Calculated properties

Calculations on the (11-1) surface of Ru2O5 (C2/c) with r²SCAN yield a surface energy of 1.1 J/m2.